DFT results

According to HSE06 hybrid DFT, the (Al(Ti) + N(O)) complex in anatase (TiO2) has a metastable transition level above valence band (+5/+4) of 1.12 eV, a metastable transition level below conduction band (+5/+4) of 2.53 eV, a metastable transition level above valence band (+4/+3) of 2.44 eV, a metastable transition level below conduction band (+4/+3) of 1.21 eV, a metastable transition level above valence band (+3/+2) of 2.42 eV and a metastable transition level below conduction band (+3/+2) of 1.23 eV.
According to r2SCAN meta-GGA, Zr2CuGe in P21/m has an elastic constant (C46) of -11.4 GPa.
According to r2SCAN meta-GGA, NiPtAl in I4mm, tetragonal has a resistivity times mean free path along worst axis of 9.79 ×10⁻¹⁶ Ω m².
At the r2SCAN meta-GGA level, double perovskite Ba2InNbO6 shows an electrons per atom (filled shells, Ba 5p) of 5.9, a band centre from the valence band top (filled shells, Ba 5p) of -10.44 eV, an electrons per atom (filled shells, In 5s) of 0.5, a band centre from the valence band top (filled shells, In 5s) of -5.24 eV, an electrons per atom (filled shells, In 5p) of 0.8 and a band centre from the valence band top (filled shells, In 5p) of -3.29 eV.
According to r²SCAN+rVV10 with HSE06 band edges, rhombohedral germanium telluride (11-20) on top of cubic indium arsenide (110) has a valence offset (film less substrate) of 0.624 eV and a conduction offset (film less substrate) of 1.04 eV.
At the HSE06 hybrid DFT level, CaSiF6 in R-3 shows a calculated smallest direct gap of 9.776 eV.
According to r2SCAN meta-GGA, ZrNi2Si2 in I4/mmm, tetragonal has a plasma energy of 5.4 eV, a root mean square Fermi speed of 0.54 ×10⁶ m/s, a states of both spins at Fermi level of 0.51 per eV per atom, an electron phonon coupling lambda of 0.30, a transport electron phonon coupling of 0.33 and a phonon energy below which half of the transport coupling lies of 19 meV.
According to r²SCAN+rVV10, Tl4Br3F2 in C2/m, monoclinic has a wavelength (dip in reflectance) of 480 nm and a reflectance (dip in reflectance) of 8 %.
According to r2SCAN meta-GGA, the random-alloy phase of BaxCa1−xAl4 (x = 0.25) in I4/mmm, tetragonal has a mixing energy of 4.7 meV/atom, an interaction parameter of 0.126 eV per shared site, a density of 2.64 g/cm³ and a volume above Vegard's law of 0.0 %.
According to r2SCAN meta-GGA, SrPd4Ag8 in I4/mmm, tetragonal has a unscreened plasma energy of free electrons of 5.19 eV, a least unscreened plasma energy over polarisations of 5.10 eV, a lowest plasmon of 7.12 eV, a plasmonic quality −ε1/ε2 at 633 nm of 0.54, a sunlight absorbed by an opaque piece of 34 % and a daylight through a 10 nm film of 38 %.
According to r2SCAN meta-GGA, YCuIn in Pmma, orthorhombic has a colour CIELAB (L*) of 78, a colour CIELAB (a*) of 2, a colour CIELAB (b*) of 3 and a colour CIELAB (C*) of 3.
According to HSE06 hybrid DFT, BaY2Se4 in Pnma has a calculated band gap of 2.16 eV.